When C6H4Br2O2Te (Pc) is calculated with HSE06+D3, the conventional cell volume (30 atoms) is 456.0 Å³. We ran DFT-PBE on FeOs2Be3 (P63/mmc) and found that its conventional cell volume is 121.1 Å³, its number of formula units Z is 2 and its volume per atom is 10.09 Å³. We ran OFR2 on Hf2Nb2Ga (I4/mmm) and found that its conventional cell volume is 184.3 Å³ and its number of formula units Z is 2. We ran DFT-r2SCAN on CsSiTe2 (C2/m) and found that its conventional cell volume (16 atoms) is 676.6 Å³. We ran DFT-PBE on pyrite-type magnesium ditelluride and found that its conventional cell volume (12 atoms) is 358.7 Å³ and its volume per atom is 29.89 Å³. We ran DFT-PBE on Ti3O5(OH)2 (C2/m) and found that its conventional cell volume (48 atoms) is 578.4 Å³ and its volume per atom is 12.05 Å³. When NaCl-type calcium telluride is calculated with MACE-MPA-0+D3(BJ) (machine-learned potential), the conventional cell volume is 248.9 Å³ and the number of formula units Z is 4. We ran SCAN+rVV10 on Ta5Ru3 (Cmmm) and found that its conventional cell volume (16 atoms) is 253.3 Å³ and its volume per atom is 15.83 Å³. When CuAl3Sb2Te2 (P-4m2) is calculated with DFT-HSE06, the conventional cell volume is 228.1 Å³ and the number of atoms in the cell is 8. When K2SBr6 (Fm-3m) is calculated with WC, the conventional cell volume is 1059 Å³ and the number of formula units Z is 4. When barium monoferrite (Ama2) is calculated with r²SCAN+U+rVV10, the conventional cell volume (28 atoms) is 448.6 Å³ and the volume per atom is 16.02 Å³. When CuAgI2 (P-4m2) is calculated with DFT-PBE, the conventional cell volume is 129.4 Å³ and the number of atoms in the cell is 4. When antiperovskite Mn3ZnN is calculated with DFT-r2SCAN, the conventional cell volume is 61.55 Å³ and the number of formula units Z is 1. When ScTi2InC (P4/mmm) is calculated with N12, the conventional cell volume (5 atoms) is 78.66 Å³. When hcp tantalum (P63/mmc) is calculated with EAM (force field) (remark: doubtful: it relaxed to a cell whose proportions differ from the given one's by over 8%), the conventional cell volume (2 atoms) is 35.48 Å³. When Pd2Ga (Pnma) is calculated with MS2, the conventional cell volume is 172.0 Å³ and the number of atoms in the cell is 12.